DFT results

crystal	space group	method	result
Cu2InBSe4	I-4	r2SCAN	volume of the unit cell (16 atoms) 329.4 Å³
USn	Pm-3m	optB86b-vdW	cell volume (Z = 1) 51.02 Å³
Zn3SeS2	No. 9	r2SCAN	volume of the unit cell (Z = 4) 493.9 Å³
AgCu3Zr2Si4	No. 21	r2SCAN	cell volume V 298.9 Å³; number of atoms in the cell 20